We ran DFT-r2SCAN on InGd3Si (Cmmm) and found that its magnetic moment per atom is 4.79 μB per atom.

We ran an independent-particle absorption spectrum (r2SCAN+rVV10, shifted to HSE06's gap) on InCs2AsCl6 (Fm-3m) (gap: HSE06, wavelength: 589, thickness: 500) (remark: on HSE06's gap) and found that its α at λ = 589 nm is 31.51 per μm, its maximum theoretical power conversion efficiency (PCE) of a solar absorber layer 500 nm thick is 16.2 %, its real part of the complex refractive index at 589 nm is 2.83 and its birefringence (λ = 589 nm) is 0.000.